Computed values

Task: estimate the r²SCAN result for Fe2RhPd2 (space group C2/m).
Answer: modulus of the palladium nuclear quadrupole coupling e²Qq/h 27.7 MHz and position of the highest-frequency peak in the palladium NQR spectrum 7.94 MHz

Task: estimate the r²SCAN result for Mg2Pt2ZnSi (space group Ibam).
Answer: visible light transmittance of a 10 nm film 26 %, hyperbolic bandwidth 0.00 eV and average interband ε₂ between 800 and 2500 nm 44

Task: estimate the r2SCAN+U+rVV10 result for MnNBr3 (space group C2/m).
Answer: electron effective mass 5.30 m_0

Task: estimate the PET-OMat-S (machine-learned potential) result for Sr4MgZn3Ge4 (space group C2/m).
Answer: K_0 38 GPa

Task: estimate the r2SCAN+rVV10 result for C20H10ClFN2O (space group P-1).
Answer: EFG V_zz (O) -15.0 ×10²¹ V/m², oxygen electric field gradient (EFG) asymmetry parameter 0.06, modulus of the oxygen nuclear quadrupole coupling e²Qq/h 9.26 MHz, position of the highest-frequency peak in the oxygen NQR spectrum 2.78 MHz, EFG V_zz (Cl) 35.1 ×10²¹ V/m² and chlorine electric field gradient (EFG) asymmetry parameter 0.15

Q: What does HSE06 with spin–orbit coupling give for conduction electrons in C6H4Cu2N4S2 (space group P21/c)?
A: The (S²σ/τ)_max at T = 300 K is 10 ×10¹⁰ W/(m K² s), the (S²σ/τ)_max at T = 600 K is 11 ×10¹⁰ W/(m K² s) and the (S²σ/τ)_max at T = 900 K is 9.5 ×10¹⁰ W/(m K² s).

Task: estimate the HSE06 with spin–orbit coupling result for LaAg2BiO2Se2 (space group P4mm).
Answer: intrinsic a-axis conductivity normalised by the relaxation time τ at 600 K 0.0018 ×10¹⁸ per Ω m s, intrinsic a-axis conductivity normalised by the relaxation time τ at 900 K 0.061 ×10¹⁸ per Ω m s, intrinsic c-axis conductivity normalised by the relaxation time τ at 600 K 0.00042 ×10¹⁸ per Ω m s and intrinsic c-axis conductivity normalised by the relaxation time τ at 900 K 0.014 ×10¹⁸ per Ω m s

Task: estimate the r²SCAN result for Ti2RuZn (space group P4/mmm).
Answer: zinc electric field gradient (EFG) asymmetry parameter 0.00, modulus of the zinc nuclear quadrupole coupling e²Qq/h 0.589 MHz and position of the highest-frequency peak in the zinc NQR spectrum 0.177 MHz

Q: What does PBEsol give for Ru2Al3 (space group P-3m1)?
A: The phonon-induced electrical resistivity parallel to the basal plane at 300 K is 18.36 μΩ cm, the c-axis electron-phonon resistivity at 300 K is 27.67 μΩ cm, the electron-phonon coupling strength λ is 0.237 and the electronic MFP λ_e (T = 300 K) is 9.404 nm.

Task: estimate the r²SCAN result for MnNiAl2 (space group P4/mmm).
Answer: ω_p 6.11 eV, √⟨v_F²⟩ 6.20 ×10⁵ m/s, resistivity–mean free path product (ρλ) 8.69 ×10⁻¹⁶ Ω m², ω_p,min 5.65 eV, largest intraband plasma frequency 6.95 eV and figure of merit ρλ along the optimal transport axis 7.01 ×10⁻¹⁶ Ω m²

Q: What does r2SCAN+rVV10 give for C8H18Cl2N2O2Zn (space group P-1)?
A: The average volume of nitrogen atoms by Bader partitioning is 10.5 Å3, the average volume of hydrogen atoms by Bader partitioning is 6.2 Å3, the average volume of zinc atoms by Bader partitioning is 11.8 Å3, the average volume of carbon atoms by Bader partitioning is 7.6 Å3, the average volume of oxygen atoms by Bader partitioning is 13.7 Å3 and the average volume of chlorine atoms by Bader partitioning is 33.2 Å3.

Task: estimate the LDA result for a neutral H interstitial in In4NAs2Sb (space group R3m) (32-atom cell).
Answer: density of states N(E) averaged over approximately E_F ± 0.4 eV 0.144 states/eV per atom

Task: estimate the HSE06 result for Tl2YPuO6 (space group Fm-3m).
Answer: calculated energy band gap 1.71 eV

Q: What does r²SCAN give for Ti2Cu2GeSiAs2 (space group P-4m2)?
A: The density of states at the Fermi energy is 0.22 per eV per atom.

Task: estimate the r2SCAN with HSE06 band edges result for phosphorus substituting for sulfur in Ca(SCN)2 (space group C2/c).
Answer: zero-phonon line energy E_ZPL for capture of an electron by the defect with charge 0 2.44 eV, Franck–Condon shift for electron capture at charge 0 0.61 eV, average phonon energy ⟨ħω⟩ for electron trapping at a defect of charge 0 102 meV, lower bound to the Huang-Rhys S factor for electron capture at a centre in charge state 0 6.0, classical barrier height E_b for radiationless electron capture at defect charge 0 1.36 eV and PL band maximum ħω_max for radiative capture of a CBM electron in charge state 0 1.82 eV

Q: What does r²SCAN give for hexagonal La2O2S?
A: The static dielectric constant ε_0 is 16.1.